DFT results

Formula; Symmetry; Method; Remark; Result
BaLaMnF7; Pna21; r2SCAN+U; the magnetic order is undecided; "largest atom-resolved magnetic moment 4.28 Bohr magnetons; magnetisation μ0M 0.40 T; lowest energy among non-FM spin configurations, referenced to FM 0.0 meV per magnetic atom"
Ti5N4; I4/m; DFT-r2SCAN; the magnetic order is undecided; "largest atom-resolved magnetic moment 0.15 Bohr magnetons; magnetisation μ0M 0.00 T; modulus of the electron spin polarization P(EF) 0.00 %; lowest energy among non-FM spin configurations, referenced to FM -2.8 meV per magnetic atom"
FeAl2V3O12; C2/m; r2SCAN+U; -; "largest atom-resolved magnetic moment 3.92 Bohr magnetons; magnetisation μ0M 0.00 T; lowest energy among non-FM spin configurations, referenced to FM -8 meV per magnetic atom"
Ni2Se3; P63/mmc; r2SCAN+rVV10; the magnetic order is undecided; "largest atom-resolved magnetic moment 0.27 Bohr magnetons; magnetisation μ0M 0.00 T; modulus of the electron spin polarization P(EF) 0.00 %; lowest energy among non-FM spin configurations, referenced to FM -0.8 meV per magnetic atom"
GdMgSn; I4/mmm; DFT-r2SCAN; -; "largest atom-resolved magnetic moment 7.21 Bohr magnetons; magnetisation μ0M 0.00 T; modulus of the electron spin polarization P(EF) 0.00 %; lowest energy among non-FM spin configurations, referenced to FM -25 meV per magnetic atom"
CaFe8In4V2O24; C2; r2SCAN+U; -; "largest atom-resolved magnetic moment 3.93 Bohr magnetons; magnetisation μ0M 0.00 T; lowest energy among non-FM spin configurations, referenced to FM -188 meV per magnetic atom"
Pd2Au; Immm; DFT-r2SCAN; the magnetic order is undecided; "largest atom-resolved magnetic moment 0.21 Bohr magnetons; magnetisation μ0M 0.11 T; modulus of the electron spin polarization P(EF) 55 %; lowest energy among non-FM spin configurations, referenced to FM 3 meV per magnetic atom"
Ni2VO3(AsO4); Cc; r2SCAN+U; -; "largest atom-resolved magnetic moment 1.68 Bohr magnetons; magnetisation μ0M 0.00 T; lowest energy among non-FM spin configurations, referenced to FM -2 meV per magnetic atom"